First-principles data

Formula, Space group, Theory, Result
L12 Ni3Sn, Pm-3m, HISS, unit cell volume 49.18 Å³; number of formula units Z 1; volume per atom 12.30 Å³
BeHgZn2Te2Se2, P1, MACE-MPA-0 (machine-learned potential), unit cell volume (8 atoms) 210.0 Å³
AgRh, P4/mmm, GGA-PBEsol, unit cell volume 30.29 Å³; number of formula units Z 1; volume per atom 15.15 Å³
Cr2Rh4C, P-3m1, r²SCAN, unit cell volume (7 atoms) 83.93 Å³; volume per atom 11.99 Å³
D019 WCo3, P63/mmc, CHGNet 0.3.0 (machine-learned potential), unit cell volume (Z = 2) 92.47 Å³
NaCdIrH6, F-43m, N12, unit cell volume (Z = 4) 328.0 Å³; volume per atom 9.112 Å³
Bi2Sb2SeTe5, P2/m, vdW-DF-C09, unit cell volume 320.1 Å³; number of formula units Z 1; volume per atom 32.01 Å³
VMo5Rh6, Immm, r²SCAN, unit cell volume (24 atoms) 343.7 Å³
Rb2Sb4S7, P21/c, r²SCAN, unit cell volume 766.2 Å³; number of formula units Z 2
Ti, Fm-3m, LAK, unit cell volume 73.18 Å³; number of atoms in the cell 4
CaMoN2, P63mc, r²SCAN, unit cell volume (16 atoms) 180.5 Å³; volume per atom 11.28 Å³
SrAl2ThO6, R32, r²SCAN, unit cell volume (hexagonal axes) 322.2 Å³; number of formula units Z 3
Ti2TaNbN4, I4/mmm, MACE-MPA-0 (machine-learned potential), unit cell volume (16 atoms) 163.7 Å³; volume per atom 10.23 Å³
TaNb2Mn, Immm, r²SCAN, unit cell volume (8 atoms) 128.9 Å³
VNiB, Cmcm, r²SCAN, unit cell volume (12 atoms) 113.6 Å³
Hf5CN4, I4/m, r²SCAN, unit cell volume (Z = 2) 233.5 Å³